First-principles data

HSE06 hybrid DFT gives the Mo 3d5/2 core level of orthorhombic ordered W0.5Mo0.5S2 in Amm2, No. 38 a core-level binding energy referenced to the VBM of 227.61 eV.
r2SCAN meta-GGA predicts that the Co 2p core level of triclinic CaCl8Co2Tl in P-1, No. 2 (reference: CoTe2, in space group 164) has a core-level binding energy referenced to the VBM of 778.96 eV, a core-electron binding energy shift (ΔCEBE) of 0.90 eV, an initial-state term of the binding energy shift ΔEB of 0.81 eV and a BE shift due to core-hole screening of 0.09 eV.
r2SCAN meta-GGA predicts that the In 3d core level of orthorhombic ordered In0.5Ga0.5N in Pmc2_1, No. 26 (reference: indium, in space group 139) has a core-level binding energy referenced to the VBM of 443.12 eV, a core-electron binding energy shift (ΔCEBE) of -0.78 eV, an initial-state term of the binding energy shift ΔEB of -1.91 eV and a BE shift due to core-hole screening of 1.13 eV.
r2SCAN meta-GGA predicts that the Li 1s core level of lithium niobite (LiNbO2) (reference: lithium, in space group 229) has a core-level binding energy referenced to the VBM of 55.61 eV, a core-electron binding energy shift (ΔCEBE) of 0.91 eV, an initial-state term of the binding energy shift ΔEB of -1.05 eV and a BE shift due to core-hole screening of 1.96 eV.
HSE06 hybrid DFT gives the In 3d5/2 core level of ZnInAlO4 in Cmcm a core-level binding energy referenced to the VBM of 439.76 eV.
HSE06 hybrid DFT gives the Ba 3d5/2 core level of Ruddlesden-Popper Ba2SnO4 in I4/mmm a core-level binding energy referenced to the VBM of 773.17 eV.
HSE06 hybrid DFT gives the Sn 3d5/2 core level of tetragonal O4SnSr2 in P4_2/ncm, No. 138 a core-level binding energy referenced to the VBM of 480.67 eV.
r2SCAN meta-GGA predicts that the Y 3d core level of cubic C3Y4 in I-43d, No. 220 (reference: yttrium, in space group 194) has a core-level binding energy referenced to the VBM of 155.40 eV, a core-electron binding energy shift (ΔCEBE) of -0.40 eV, an initial-state term of the binding energy shift ΔEB of -1.24 eV and a BE shift due to core-hole screening of 0.84 eV.
r2SCAN meta-GGA predicts that the Mg 2p core level of β′-Mg9Si5 (reference: magnesium, in space group 194) has a core-level binding energy referenced to the VBM of 50.02 eV and an initial-state term of the binding energy shift ΔEB of 0.15 eV.
HSE06 hybrid DFT gives the Al 2p3/2 core level of hexagonal Al4C4Si a core-level binding energy referenced to the VBM of 72.19 eV.
HSE06 hybrid DFT predicts that the W 4f7/2 core level of 3R-WS2 in R3m has a core-level binding energy referenced to the VBM of 31.93 eV.
r2SCAN meta-GGA gives the Zn 2p core level of kesterite Cu2GeS4Zn in I-4, No. 82 (reference: zinc, in space group 194) a core-level binding energy referenced to the VBM of 1021.95 eV, a core-electron binding energy shift (ΔCEBE) of 0.15 eV, an initial-state term of the binding energy shift ΔEB of -0.83 eV and a BE shift due to core-hole screening of 0.98 eV.
HSE06 hybrid DFT gives the O 1s core level of monoclinic Ca3O8V2 in C2/m, No. 12 a core-level binding energy referenced to the VBM of 526.37 eV.
r2SCAN meta-GGA predicts that the Te 3d core level of trirutile Fe2O6Te (reference: NiTe2, in space group 164) has a core-level binding energy referenced to the VBM of 575.22 eV, a core-electron binding energy shift (ΔCEBE) of 2.60 eV, an initial-state term of the binding energy shift ΔEB of 1.17 eV and a BE shift due to core-hole screening of 1.43 eV.
r2SCAN meta-GGA gives the Ag 3d core level of orthorhombic AgInS2 (reference: silver, in space group 225) a core-level binding energy referenced to the VBM of 367.12 eV, a core-electron binding energy shift (ΔCEBE) of -1.18 eV, an initial-state term of the binding energy shift ΔEB of -2.15 eV and a BE shift due to core-hole screening of 0.97 eV.
HSE06 hybrid DFT predicts that the Zr 3d5/2 core level of monoclinic O8P2SnZr in C2/m, No. 12 has a core-level binding energy referenced to the VBM of 179.70 eV.
r2SCAN meta-GGA predicts that the Mg 2p core level of zinc-blende MgTe (reference: magnesium, in space group 194) has a core-level binding energy referenced to the VBM of 49.56 eV, a core-electron binding energy shift (ΔCEBE) of 0.06 eV, an initial-state term of the binding energy shift ΔEB of -1.04 eV and a BE shift due to core-hole screening of 1.10 eV.
HSE06 hybrid DFT predicts that the Ca 2p3/2 core level of Ca3Si2O7 in P21/c has a core-level binding energy referenced to the VBM of 342.99 eV.
r2SCAN meta-GGA predicts that the Cu 2p core level of stannite CdCu2S4Sn (reference: copper, in space group 225) has a core-level binding energy referenced to the VBM of 932.18 eV, a core-electron binding energy shift (ΔCEBE) of -0.52 eV, an initial-state term of the binding energy shift ΔEB of -1.42 eV and a BE shift due to core-hole screening of 0.90 eV.
HSE06 hybrid DFT gives the S 2p3/2 core level of orthorhombic Ir2S3 in Pbcn, No. 60 a core-level binding energy referenced to the VBM of 161.91 eV.
HSE06 hybrid DFT gives the N 1s core level of wurtzite-derived N3PZn2 a core-level binding energy referenced to the VBM of 395.30 eV.
HSE06 hybrid DFT gives the O 1s core level of Ruddlesden-Popper Ba2O4Zr a core-level binding energy referenced to the VBM of 526.09 eV.
HSE06 hybrid DFT predicts that the Sc 2p3/2 core level of zircon-type O4ScV has a core-level binding energy referenced to the VBM of 398.49 eV.
HSE06 hybrid DFT gives the O 1s core level of triclinic ordered Hf0.25Ti0.75O2 in P-1, No. 2 a core-level binding energy referenced to the VBM of 526.52 eV.